Bi3GaS3Te3 in Pm by r2SCAN+rVV10 → atomic volume 29.8 Å³ per atom
Pd8GeTe2 in C2/m, No. 12 by r2SCAN → CIE 1976 lightness 78, CIELAB a* -1, b* (CIELAB color) 8, CIELAB chroma C* 8